Calculated properties

| crystal | space group | system | method | remark | result | observed |
|---|---|---|---|---|---|---|
| C16H20MnN8O6 | P-1 | - | r2SCAN+rVV10 | - | elastic constant (C44) 7.8 GPa; elastic constant (C55) 18.6 GPa; elastic constant (C66) 6.1 GPa; elastic constant (C14) -3.6 GPa; elastic constant (C15) -5.2 GPa; elastic constant (C16) 5.6 GPa | - |
| Rh3NiTl2F12 | R-3m | - | r2SCAN+U | - | site moments (Ni) 1.74 μB; site moments (Rh) -0.24 μB | - |
| Sc5Se4S | R-3m | - | r2SCAN | - | formation energy -1.89 eV per atom | - |
| Co2ZrLaGe2 | P-3m1 | - | HSE06 | - | volume 18.2 Å³ per atom | - |
| CdSnSbP | I212121 | - | r2SCAN+rVV10 | - | elastic constant (C44) 31.5 GPa; elastic constant (C55) 29.9 GPa; elastic constant (C66) 33.2 GPa | - |
| AgNaRb2Br4 | Imma | - | r2SCAN+rVV10 | - | electron effective mass 0.35 electron masses | - |
| CdNi2AuN | P4/mmm | - | HSE06 | - | lowest optical phonon at the zone centre (negative if imaginary) -133.6 cm⁻¹ | - |
| InTiHfC | P-3m1 | - | r2SCAN | - | elastic constant (C11) 296 GPa; elastic constant (C12) 68.0 GPa; elastic constant (C13) 61.2 GPa; elastic constant (C33) 260 GPa; elastic constant (C44) 90.1 GPa; elastic constant (C14) -5.2 GPa | - |
| Ti2Nb3Sn2 | C2/m | 119Sn Mössbauer spectrum | r2SCAN | - | isomer shift against CaSnO3 or SnO2 (Sn) 1.58 mm/s; quadrupole splitting (Sn) 0.45 mm/s; field gradient Vzz (Sn) -5.28 ×10²¹ V/m²; field gradient's asymmetry (Sn) 0.43 | - |
| Ni2Pt | Cmcm | - | r2SCAN | - | absorption of a small sphere in water (400 to 700 nm) 13 μm²/μm³; absorption of a small sphere in water (700 to 1350 nm) 3.3 μm²/μm³ | - |
| Au3Sb | Pmmn | - | HSE06 | - | computed band gap with spin-orbit coupling 0.00 eV | - |
| HfPbO3 | P21/m | (0 1 0) surface, film 6.9 angstroms in thickness | PBEsol | - | surface ionization energy 5.56 eV | - |
| cubic CaSiO3 perovskite | Pm-3m | under 9 GPa | HSE06+BSE | - | refractive index at 589 nm with excitons 1.940 | CaSiO3 (wollastonite, P-1) at ambient pressure: refractive index = 1.63 (at 589 nm, single value) |
| ScSnSe3 | Cmc21 | - | r2SCAN+rVV10 | - | field gradient Vzz (Sc) 0.67 ×10²¹ V/m²; field gradient's asymmetry (Sc) 0.47; quadrupole coupling size (Sc) 3.57 MHz; highest NQR line (Sc) 0.748 MHz; field gradient Vzz (Sn) 2.99 ×10²¹ V/m²; field gradient's asymmetry (Sn) 0.95 | - |
| InGaZnO4 | - | As migration by the interstitial mechanism, ordered crystalline, charge +3 | RPA+ on HSE06's orbitals | this method missed its lab check | migration barrier (along [0 1 0]) 1.44 eV | - |
| Sn3Pd12Mo | P4/mmm | - | r2SCAN | - | magnetisation 0.061 T; spin polarisation at Fermi level 52 % | - |
| Sn5In2Zn5N12 | Pc | O substitutional on N | the study of a defect (r2SCAN+rVV10, against HSE06's band edges) | - | defect's formation energy in mid-gap, under the growth that favours it -0.44 eV | - |
| GaCoFe | P-3m1 | - | r2SCAN | - | site moments (Co) 1.42 μB; site moments (Ga) -0.07 μB | - |
| Ga4PAsBiSb | Pm | - | PET-MAD-S 1.6 (machine-learned potential) | - | volume 25.9 Å³ per atom | - |
| AlSb/AlAs1−xSbx (x = 0.5) interface, pseudomorphic on GaSb(001) | - | - | HSE06+SOC | - | electron barrier from the first layer into the second -0.336 eV; hole barrier from the first layer into the second 0.200 eV; computed first layer's gap 1.456 eV; computed second layer's gap 1.320 eV | - |
| GaPd9Ta2 | P4/mmm | - | r2SCAN | - | mean interband ε2 from 800 to 2500 nm 26 | - |
| SrMgSi2P4 | I-4 | (100) surface, ending in P over P and SrMgSi2, from the bulk band edges | HSE06 | - | surface ionization energy 5.84 eV | - |
| Al2PdNi | P4/mmm | - | r2SCAN | - | mean Bader basin volume (Ni) 17.2 Å³; mean Bader basin volume (Pd) 22.2 Å³; mean Bader basin volume (Al) 6.4 Å³ | - |
| Ta3UK4O12 | Im-3m | - | r2SCAN+U | - | quadrupole coupling size (Ta) 1681 MHz; highest NQR line (Ta) 360 MHz | - |